Computed values

Cu2InAlSe4 in I-4, Sn on In's site, in the growth that favours it most by r2SCAN with HSE06 band edges → defect formation energy at mid-gap 0.43 eV
AuBr(001)/Rb₂HgO₂(001) interface by r2SCAN+rVV10 with HSE06 band edges → valence band offset Ev(AuBr) − Ev(Rb₂HgO₂) -0.895 eV, conduction band offset Ec(AuBr) − Ec(Rb₂HgO₂) -1.78 eV
Sn₆NiLa₂ in Amm2 by DFT (r2SCAN) → magnetic moment per atom 0.00 Bohr magnetons per atom
Zr₂SiAsSe₂ in P4̄m2 by DFT (r2SCAN) → formation enthalpy -1.20 eV atom⁻¹
Ag2CdSnTe2Se2 in Fmm2 by HSE06+SOC → relaxation-time-normalized electrical conductivity of the undoped crystal parallel to the c axis at 300 K 0.00075 ×10¹⁸ per Ω m s, relaxation-time-normalized electrical conductivity of the undoped crystal parallel to the c axis at 600 K 0.069 ×10¹⁸ per Ω m s, relaxation-time-normalized electrical conductivity of the undoped crystal parallel to the c axis at 900 K 0.41 ×10¹⁸ per Ω m s
CaCdSn in P-62m by DFT (r2SCAN) → Ca 3d projected DOS at the Fermi level (states/eV per Ca atom) 0.053, Cd 4d projected DOS at the Fermi level (states/eV per Cd atom) 0.003, Sn 5s projected DOS at the Fermi level (states/eV per Sn atom) 0.020, Sn 5p projected DOS at the Fermi level (states/eV per Sn atom) 0.10
KBePO4 in Pna21, Cl on O's site, site 4a at 0.25 0.04 0.23 by r2SCAN with HSE06 band edges (remark: further charges may be stable) → photoluminescence linewidth at 300 K for recombination of a valence-band hole with the defect in charge state -1 0.93 eV
CoFeLaGe₂ in I4̄m2 by DFT (r2SCAN) → number of electrons in occupied 3d states per Co atom 7.8, cobalt 3d band centre (filled states only, Fermi level at zero) -2.18 eV, number of electrons in occupied 4s states per Ge atom 1.4, germanium 4s band centre (filled states only, Fermi level at zero) -9.08 eV, number of electrons in occupied 4p states per Ge atom 3.1, germanium 4p band centre (filled states only, Fermi level at zero) -3.11 eV
Cs3ReCl2F6 in C2/m by DFT (r2SCAN) → dNN(Re–F) 1.88 angstrom, dNN(Cs–F) 3.28 angstrom, dNN(Cs–Cl) 3.41 angstrom
C₁₀H₁₂CuN₆S₂ in P2₁/c by r2SCAN+rVV10 shifted to the HSE06 gap → static refractive index n(0) 1.76, high-frequency dielectric constant 3.09, n at 589 nm 1.79, birefringence Δn at long wavelengths 0.268, Δn(589 nm) 0.297, νd 30
h-BN in P63/mmc, interstitial Si, in the growth that favours it most by r2SCAN+rVV10 with HSE06 band edges → defect formation energy at mid-gap 6.45 eV
corundum (Al₂O₃), O–H complex (Oᵢ–Hᵢ) by PBE0 (remark: the host may rearrange around H_i–O_i(-3)) → trap level Et − Ev (-/3-) 6.91 eV
Si₃N₄ in P6₃/m, Ti interstitial migration, β-phase, doubly positive, unpaired electrons: 2 by DFT (r2SCAN) → E_mig along [0 0 1] 0.67 eV
V₂TiO₇ in Pa3̄ by DFT (r2SCAN) → conduction-band effective mass 0.90 m₀
Pd3Pb2Se2 in R-3m by DFT (r2SCAN) → electric field gradient (EFG) Vzz at selenium nuclei 2.74 ×10²¹ V/m², asymmetry parameter of the electric field gradient at Se 0.00
Cs3Pr(PO4)2 in P-3m1 by DFT (r2SCAN) → mn* parallel to the (001) plane 0.80 m₀, electron effective mass me* along the c direction 0.72 m₀
C₂₆H₂₆N₂O₃S in P1 by r2SCAN+rVV10 → number of electrons in occupied 2p states per C atom 2.8, occupied C 2p band centre relative to the VBM -5.49 eV, number of electrons in occupied 1s states per H atom 0.7, occupied H 1s band centre relative to the VBM -6.31 eV, number of electrons in occupied 2p states per O atom 4.9, occupied O 2p band centre relative to the VBM -3.52 eV
VCoNiSi3 in R3m, +2.25% uniaxial strain along [1-100], other dimensions held by hybrid DFT (HSE06) → calculated energy gap 0.25 eV
Co₂Fe₁₅Dy₂C in C2/m by DFT (r2SCAN) → V/N 13.2 Å³ per atom
Ca2FeRhO6 in P-1 by r2SCAN+U → stiffness matrix element C24 4.4 GPa, stiffness matrix element C25 2.7 GPa, stiffness matrix element C26 -28.9 GPa, stiffness matrix element C34 -7.7 GPa, stiffness matrix element C35 -8.5 GPa, stiffness matrix element C36 4.6 GPa
PtAgSbO₆ in P3̄1c by DFT (r2SCAN) → electric field gradient (EFG) Vzz at silver nuclei 1.13 ×10²¹ V/m², asymmetry parameter of the electric field gradient at Ag 0.00, electric field gradient (EFG) Vzz at antimony nuclei 7.27 ×10²¹ V/m², asymmetry parameter of the electric field gradient at Sb 0.00, magnitude of CQ(Sb) 95.5 MHz, highest Sb NQR frequency 28.6 MHz
Au₄Pd in R3̄m by DFT (r2SCAN) → G 27 GPa, elastic modulus (E) 75 GPa
Au(111)/Sr₃P₂O₈(011̄5) junction, lattice match 2 by r2SCAN+rVV10 (remark: this method failed a lab check: work of separation) → ideal work of separation (W_sep) 0.715 J m-2
VCsCl₆ in R3̄m by SevenNet-0 (machine-learned potential) → V/N 31.9 Å³ per atom